Calculated properties

Al4AgK3O8 (P21, #4) / r2SCAN+rVV10 / magnetic moment per atom: 0.00 μB/atom